DFT results

Q: What does r2SCAN give for ZrF4 (space group P21/c)?
A: The band center of the strongest IR absorption is 465 cm^-1, the absolute infrared intensity of the most intense band is 403 km/mol, the total intensity of the IR-active modes is 2396 km/mol and the highest polar longitudinal optical phonon frequency is 665 cm^-1.

Q: What does r2SCAN+U and HSE06 give for TlMnCl3 (thallium manganese chloride) (space group Pnma)?
A: The band center of the strongest IR absorption is 103 cm^-1, the absolute infrared intensity of the most intense band is 128 km/mol, the total intensity of the IR-active modes is 995 km/mol and the highest polar longitudinal optical phonon frequency is 278 cm^-1.

Q: What does r2SCAN and PBEsol+U give for CoCu2S4Si (space group I-42m)?
A: The band center of the strongest IR absorption is 474 cm^-1, the absolute infrared intensity of the most intense band is 1273 km/mol, the total intensity of the IR-active modes is 2233 km/mol and the highest polar longitudinal optical phonon frequency is 503 cm^-1.

Q: What does r2SCAN give for Ba5(BO3)3Cl (space group C2221)?
A: The band center of the strongest IR absorption is 1180 cm^-1, the absolute infrared intensity of the most intense band is 2979 km/mol, the total intensity of the IR-active modes is 12234 km/mol and the highest polar longitudinal optical phonon frequency is 1317 cm^-1.

Task: estimate the r2SCAN result for BGaO4Sr (space group Pccn).
Answer: band center of the strongest IR absorption 1209 cm^-1, absolute infrared intensity of the most intense band 1142 km/mol, total intensity of the IR-active modes 4564 km/mol and highest polar longitudinal optical phonon frequency 1372 cm^-1

Q: What does r2SCAN give for Ba(NH3)(BH4)2 (space group Pnma)?
A: The band center of the strongest IR absorption is 2347 cm^-1, the absolute infrared intensity of the most intense band is 616 km/mol, the total intensity of the IR-active modes is 4420 km/mol and the highest polar longitudinal optical phonon frequency is 3574 cm^-1.

Task: estimate the r2SCAN+U and HSE06 result for Ca2CrO7V (space group Cm).
Answer: band center of the strongest IR absorption 761 cm^-1, absolute infrared intensity of the most intense band 2768 km/mol, total intensity of the IR-active modes 10765 km/mol and highest polar longitudinal optical phonon frequency 991 cm^-1

Q: What does r2SCAN+rVV10 and r2SCAN give for MgCdTe2 (space group R3m)?
A: The band center of the strongest IR absorption is 244 cm^-1, the absolute infrared intensity of the most intense band is 343 km/mol, the total intensity of the IR-active modes is 764 km/mol and the highest polar longitudinal optical phonon frequency is 279 cm^-1.

Q: What does r2SCAN give for CaAg2S2 (space group P-3m1)?
A: The band center of the strongest IR absorption is 201 cm^-1, the absolute infrared intensity of the most intense band is 1011 km/mol, the total intensity of the IR-active modes is 1653 km/mol and the highest polar longitudinal optical phonon frequency is 293 cm^-1.

Task: estimate the r2SCAN result for Ba2IrNbO6 (space group Fm-3m).
Answer: band center of the strongest IR absorption 532 cm^-1, absolute infrared intensity of the most intense band 7929 km/mol, total intensity of the IR-active modes 14107 km/mol and highest polar longitudinal optical phonon frequency 701 cm^-1

Q: What does r2SCAN+U+rVV10 and HSE06 give for F8In2Mn3 (space group C2/m)?
A: The band center of the strongest IR absorption is 326 cm^-1, the absolute infrared intensity of the most intense band is 867 km/mol, the total intensity of the IR-active modes is 3477 km/mol and the highest polar longitudinal optical phonon frequency is 441 cm^-1.

Task: estimate the r2SCAN result for AlCdCuS3 (space group Cm).
Answer: band center of the strongest IR absorption 470 cm^-1, absolute infrared intensity of the most intense band 437 km/mol, total intensity of the IR-active modes 1878 km/mol and highest polar longitudinal optical phonon frequency 502 cm^-1

Q: What does r2SCAN+U and HSE06 give for Co2In2O7 (space group I41/amd)?
A: The band center of the strongest IR absorption is 639 cm^-1, the absolute infrared intensity of the most intense band is 2938 km/mol, the total intensity of the IR-active modes is 8959 km/mol and the highest polar longitudinal optical phonon frequency is 724 cm^-1.

Q: What does r2SCAN give for K3VO3S (space group P21/m)?
A: The band center of the strongest IR absorption is 843 cm^-1, the absolute infrared intensity of the most intense band is 800 km/mol, the total intensity of the IR-active modes is 2950 km/mol and the highest polar longitudinal optical phonon frequency is 926 cm^-1.

Q: What does r2SCAN give for Bi2(CO3)3 (bismuth(III) carbonate) (space group I213)?
A: The band center of the strongest IR absorption is 1421 cm^-1, the absolute infrared intensity of the most intense band is 7193 km/mol, the total intensity of the IR-active modes is 13668 km/mol and the highest polar longitudinal optical phonon frequency is 1526 cm^-1.

Q: What does r2SCAN+U and HSE06 give for CoF6MgZn (space group P-31c)?
A: The band center of the strongest IR absorption is 395 cm^-1, the absolute infrared intensity of the most intense band is 776 km/mol, the total intensity of the IR-active modes is 2163 km/mol and the highest polar longitudinal optical phonon frequency is 547 cm^-1.